Calculated properties

According to DFT-r2SCAN, Pr3Sb5O12 in I-43m has an average Pr Bader charge of 2.27 e, an average Sb Bader charge of 1.89 e and an average O Bader charge of -1.35 e.
According to r²SCAN+rVV10, MoKCsSe4 in P2_1/m has an average Cs Bader charge of 0.81 e, an average K Bader charge of 0.83 e, an average Mo Bader charge of 1.31 e and an average Se Bader charge of -0.74 e.
At the DFT-r2SCAN level, Al2Fe3W2 in R3m shows an average W Bader charge of 0.19 e, an average Fe Bader charge of -1.46 e and an average Al Bader charge of 2.00 e.
According to DFT-r2SCAN, In5Rh2Ba in Immm has an average Ba Bader charge of 1.26 e, an average Rh Bader charge of -1.03 e and an average In Bader charge of 0.16 e.
At the DFT-r2SCAN level, Sn7TiO16 in Immm shows an average Ti Bader charge of 2.41 e, an average Sn Bader charge of 2.62 e and an average O Bader charge of -1.30 e.
According to DFT-r2SCAN, Ni9Co2Cr in P4/mmm has an average Cr Bader charge of 0.82 e, an average Co Bader charge of 0.24 e and an average Ni Bader charge of -0.14 e.
According to r²SCAN+rVV10, C9H7NO4 in P21 has an average C Bader charge of 0.20 e, an average H Bader charge of 0.19 e, an average O Bader charge of -0.87 e and an average N Bader charge of 0.36 e.
According to r²SCAN+rVV10, C34H18O2 in C2 has an average C Bader charge of 0.03 e, an average H Bader charge of 0.07 e and an average O Bader charge of -1.19 e.
According to DFT-r2SCAN, CaGa3B4O12 in R32 has an average Ca Bader charge of 1.65 e, an average Ga Bader charge of 2.09 e, an average B Bader charge of 2.43 e and an average O Bader charge of -1.47 e.
According to DFT-r2SCAN, TaBa3Li2O6 in P-3m1 has an average Li Bader charge of 0.87 e, an average Ba Bader charge of 1.35 e, an average Ta Bader charge of 2.94 e and an average O Bader charge of -1.45 e.
According to DFT-r2SCAN, IrSrGe in P2_13 has an average Sr Bader charge of 1.41 e, an average Ir Bader charge of -1.40 e and an average Ge Bader charge of -0.01 e.
According to DFT-r2SCAN, AlNdH6 in R-3m has an average Nd Bader charge of 1.95 e, an average Al Bader charge of 2.36 e and an average H Bader charge of -0.72 e.
At the DFT-r2SCAN level, SnGa2In2 in C2/m shows an average In Bader charge of 0.21 e, an average Ga Bader charge of -0.11 e and an average Sn Bader charge of -0.21 e.
According to DFT-r2SCAN, Pb3ZnCa5 in P6_3/mcm has an average Ca Bader charge of 1.33 e, an average Zn Bader charge of -0.85 e and an average Pb Bader charge of -1.93 e.
At the DFT-r2SCAN level, Ga2In3Co2Zr4 in P2/m shows an average Zr Bader charge of 1.34 e, an average Co Bader charge of -1.24 e, an average In Bader charge of -0.47 e and an average Ga Bader charge of -0.73 e.
According to r²SCAN+rVV10, C13H10O4 in P-1 has an average C Bader charge of 0.26 e, an average H Bader charge of 0.15 e and an average O Bader charge of -1.20 e.
At the DFT-r2SCAN level, Ta2Fe3Sn in P63/mmc shows an average Ta Bader charge of 0.74 e, an average Fe Bader charge of -0.30 e and an average Sn Bader charge of -0.58 e.
At the r²SCAN+rVV10 level, BaGeS3 in P2_1/c shows an average Ba Bader charge of 1.53 e, an average Ge Bader charge of 1.42 e and an average S Bader charge of -0.98 e.
At the DFT-r2SCAN level, HgKRbF6 in P3m1 shows an average Rb Bader charge of 0.92 e, an average K Bader charge of 0.92 e, an average Hg Bader charge of 1.78 e and an average F Bader charge of -0.60 e.
According to r²SCAN+rVV10, PbFr2PoSe in P2_1/m has an average Fr Bader charge of 0.76 e, an average Pb Bader charge of 0.52 e, an average Po Bader charge of -0.91 e and an average Se Bader charge of -1.13 e.
According to DFT-r2SCAN, Ca3Pt8Bi in R3m has an average Ca Bader charge of 1.43 e, an average Pt Bader charge of -0.61 e and an average Bi Bader charge of 0.58 e.
At the r²SCAN+rVV10 level, 1T-PtS2 in P-3m1 shows an average Pt Bader charge of 0.53 e and an average S Bader charge of -0.26 e.
At the DFT-r2SCAN level, Ca2Ag4Al3 in Cmce shows an average Ca Bader charge of 1.38 e, an average Ag Bader charge of -1.23 e and an average Al Bader charge of 0.72 e.
According to DFT-r2SCAN, AgGa2O6As in C2/c has an average Ag Bader charge of 0.72 e, an average Ga Bader charge of 2.01 e, an average As Bader charge of 2.86 e and an average O Bader charge of -1.27 e.
At the r²SCAN+rVV10 level, C13H6O4S5 in Cm shows an average C Bader charge of 0.18 e, an average H Bader charge of 0.14 e, an average O Bader charge of -1.16 e and an average S Bader charge of 0.28 e.
According to DFT-r2SCAN, Sn3NiSr3 in C2/m has an average Sr Bader charge of 1.33 e, an average Ni Bader charge of -0.68 e and an average Sn Bader charge of -1.10 e.
At the DFT-r2SCAN level, LaNi2Ge in Pmma shows an average La Bader charge of 1.44 e, an average Ni Bader charge of -0.36 e and an average Ge Bader charge of -0.72 e.
According to DFT-r2SCAN, ZrTi2InN in P4/mmm has an average Zr Bader charge of 1.28 e, an average Ti Bader charge of 1.13 e, an average In Bader charge of -1.49 e and an average N Bader charge of -2.05 e.
At the DFT-r2SCAN level, AuIrBa4 in I4/mcm shows an average Ba Bader charge of 0.99 e, an average Ir Bader charge of -2.22 e and an average Au Bader charge of -1.76 e.
According to DFT-r2SCAN, Au2MgSrSi2 in P-3m1 has an average Sr Bader charge of 1.41 e, an average Mg Bader charge of 1.65 e, an average Au Bader charge of -1.46 e and an average Si Bader charge of -0.08 e.
According to r²SCAN+rVV10, AsTe in P-3m1 has an average As Bader charge of 0.11 e and an average Te Bader charge of -0.11 e.
At the DFT-r2SCAN level, PdBaO3 in R-3m shows an average Ba Bader charge of 1.63 e, an average Pd Bader charge of 1.44 e and an average O Bader charge of -1.02 e.